Formula  Symmetry  Case  Functional  Mean Pd 3d5/2 binding energy with a core hole [eV]  Range of the Pd 3d5/2 binding energies over the sites [eV]
CaLuPd₆Ge  P2₁/m  element: Pd  r2SCAN, with a core hole  336.25  0.16